Computed values

We ran r2SCAN meta-GGA on MgCo7 in Im-3m and found that its total spin moment is 12.82 μB/formula unit.
We ran r2SCAN meta-GGA on PrAgAs2 in Pnma (remark: 4f moments left out) and found that its magnetic moment is 0.00 μB/formula unit.
When K2AgTaSe4 in Fddd is calculated with HSEsol, the net magnetic moment is 0.00 μB per formula unit.
We ran r2SCAN meta-GGA on RuSb in P6/mmm (remark: the magnetic order is undecided) and found that its total spin moment is 0.1 μB per formula unit.
We ran DFT (PBE) on Ba2AuGe in Imma and found that its total magnetic moment is 0.00 μB/formula unit.
When GdBr2I in Cmcm is calculated with DD-r2SCANH (remark: another spin order may be lower), the total magnetic moment per formula unit is 7.0 μB.
When Li2CoW2O8 in P-1 is calculated with r2SCAN+U, the net moment per formula unit is 0.00 μB.
We ran r2SCAN+U on Sr2FeAlO6 in P4/mmm and found that its total magnetic moment per formula unit is 4.13 μB.
We ran r2SCAN meta-GGA on TiTa8N in P4/nmm and found that its net magnetic moment is 0.00 μB per formula unit.
When YTh2 in P6/mmm is calculated with r2SCAN meta-GGA, the total spin moment per formula unit is 0.00 μB.
When RbKGeF6 in F-43m is calculated with r2SCAN meta-GGA, the magnetic moment per formula unit is 0.00 μB.
When FeBi3O7 in C222_1 is calculated with LDA+U (remark: not the ground state), the magnetic moment is 3.32 μB/formula unit.
We ran r2SCAN+U on CsPu2Br6 in P-31m and found that its net magnetic moment is 11.00 μB per formula unit.
We ran r2SCAN+U+rVV10 on NaMnO2 in I41/amd and found that its magnetic moment per formula unit is 0.00 μB.
When MgFe2O4 (magnesium ferrite) in Fd-3m is calculated with PBE+U, the net moment is 0.00 μB/formula unit.
When Ti2CoZn in P4/mmm is calculated with r2SCAN meta-GGA, the net magnetic moment is 0.00 μB/formula unit.
We ran r2SCAN+rVV10 on Lu4ReTe2 in P4/mmm and found that its magnetic moment is 0.00 μB/formula unit.
We ran r2SCAN+rVV10 on KNaP2O6 in P1 and found that its total spin moment is 0.00 μB per formula unit.
We ran DFT (PBEsol) on Ce2RuInO6 in P4/mmm (remark: doubtful; another spin order may be lower) and found that its total spin moment is 1.05 μB/formula unit.
When Fe2ClI5 in Amm2 is calculated with optPBE-vdW (remark: another spin order may be lower), the magnetic moment is 8.01 μB/formula unit.
When Co3PdNi2 in P3m1 is calculated with SOGGA (remark: another spin order may be lower), the net moment is 6.75 μB/formula unit.
We ran r2SCAN meta-GGA on NaAgF4 in C2/m and found that its net moment per formula unit is 0.00 μB.
When CaY2O4 in Pnma is calculated with r2SCAN meta-GGA, the total spin moment is 0.00 μB per formula unit.
We ran r2SCAN meta-GGA on Pt2CuGa in Pmmn and found that its magnetic moment is 0.00 μB/formula unit.